First-principles data

Compound; Space group; Case; Method; Result
Cd₅S₄Se; R3m; positive charge carriers (holes); r²SCAN + spin-orbit coupling; "maximum power factor per unit relaxation time (PF/τ) for Seebeck magnitudes ≥ 100 μV/K at 300 K 2.4 ×10¹⁰ W/(m K² s); maximum power factor per unit relaxation time (PF/τ) for Seebeck magnitudes ≥ 100 μV/K at 600 K 7.6 ×10¹⁰ W/(m K² s)"
LiRhO₂(0001) deposited on ZnGeN₂(120); -; -; r²SCAN+rVV10; "ideal work of separation 1.50 J m-2; shortest interatomic distance across the interface 1.82 Å; interface dipole -3.29 eV"
AsCoTa; P6̄2m; -; r2SCAN; "interband contribution to ε_2 at 0.5 eV 56; interband contribution to ε_2 at 0.75 eV 32; interband contribution to ε_2 at 1 eV 32; interband contribution to ε_2 at 1.25 eV 31; interband contribution to ε_2 at 1.5 eV 29; interband contribution to ε_2 at 2 eV 21"
LaO₃Sr₂; P3̄m1; -; r2SCAN; mean atomic volume 17.1 Å³/atom